Calculated properties

Formula; Symmetry; Functional; Result
yttrium gold silicide (YAu₆Si₂); P4/mmm, tetragonal; r²SCAN; N(E_F) including spin-orbit coupling 0.31 per eV per atom
As2 In1 Te3 Y6; C2/m, monoclinic; r2SCAN+rVV10; N(E_F) including spin-orbit coupling 0.31 per eV per atom
SrIrGa2; R-3m; r²SCAN; N(E_F) including spin-orbit coupling 0.35 per eV per atom
Ba-Rh-Sn compound Ba₃Rh₂Sn₄; C2/m, monoclinic; r²SCAN; N(E_F) including spin-orbit coupling 0.54 per eV per atom
Nb-Ni-Ir compound Nb₂NiIr; P4/mmm, tetragonal; r²SCAN; "N(E_F) including spin-orbit coupling 0.77 per eV per atom; spin-orbit-corrected cohesive energy E_coh 6.30 eV per atom"
sodium uranium zirconium sulfide (Na₂UZr₂S₆); C2/m, monoclinic; r²SCAN; N(E_F) including spin-orbit coupling 0.36 per eV per atom
magnesium rhodium antimonide (Mg₂Rh₃Sb₂); R3m, rhombohedral; r²SCAN; N(E_F) including spin-orbit coupling 0.19 per eV per atom
Mg-Pt compound Mg₃Pt; P6₃cm, hexagonal; r²SCAN; "N(E_F) including spin-orbit coupling 0.44 per eV per atom; spin-orbit-corrected cohesive energy E_coh 3.18 eV per atom"
Au-Bi compound AuBi₂; Pa3̄, cubic; r2SCAN+rVV10; N(E_F) including spin-orbit coupling 0.60 per eV per atom
Pt-Bi compound PtBi₃; P2₁/m, monoclinic; r2SCAN+rVV10; N(E_F) including spin-orbit coupling 0.38 per eV per atom
Sc6NiPt5; Cmmm; r²SCAN; "N(E_F) including spin-orbit coupling 0.55 per eV per atom; spin-orbit-corrected cohesive energy E_coh 5.68 eV per atom"
Th-Al compound Th₂Al₇; Pbam, orthorhombic; r²SCAN; N(E_F) including spin-orbit coupling 0.38 per eV per atom
Ag2 Se4 Te3; C2/c, monoclinic; r2SCAN+rVV10; N(E_F) including spin-orbit coupling 0.34 per eV per atom
Sc2HfGe2; P4/mbm; r²SCAN; N(E_F) including spin-orbit coupling 0.83 per eV per atom
lanthanum gold arsenide (LaAuAs); P3m1, trigonal; r²SCAN; N(E_F) including spin-orbit coupling 0.50 per eV per atom
La-Au-Ga compound LaAu₂Ga₃; C2/m, monoclinic; r²SCAN; N(E_F) including spin-orbit coupling 0.44 per eV per atom
YMg2Sn; P4/mmm; r²SCAN; N(E_F) including spin-orbit coupling 0.32 per eV per atom
Zr-Ni-Sn compound ZrNi₂Sn₂; P4/nmm, tetragonal; r²SCAN; N(E_F) including spin-orbit coupling 0.41 per eV per atom
Sc-Ni-Ir-Sn compound Sc₃Ni₂IrSn₃; P6̄2m, hexagonal; r²SCAN; N(E_F) including spin-orbit coupling 0.40 per eV per atom
TaNb2S6; C2/m; r2SCAN+rVV10; "N(E_F) including spin-orbit coupling 0.41 per eV per atom; spin-orbit-corrected cohesive energy E_coh 5.59 eV per atom"
YPd6Sb; P4/mmm; r²SCAN; N(E_F) including spin-orbit coupling 0.41 per eV per atom
Ni6RhIr; P-6m2; r²SCAN; "N(E_F) including spin-orbit coupling 1.35 per eV per atom; spin-orbit-corrected cohesive energy E_coh 4.85 eV per atom"
Ni-Pt-Au compound Ni₅Pt₄Au; P4/mmm, tetragonal; r²SCAN; N(E_F) including spin-orbit coupling 1.04 per eV per atom
Ta-Ir-Au compound Ta₂Ir₂Au; P4/mbm, tetragonal; r²SCAN; N(E_F) including spin-orbit coupling 0.52 per eV per atom